DFT results

r2SCAN with HSE06 band edges run on ν-SmBO3, Ge at the B position (GeB), site 2i at 0.02 0.79 0.24, in the growth that favours it most (remark: further charges may be stable) finished: ΔHf (EF = E_VBM + Eg/2) = 1.21 eV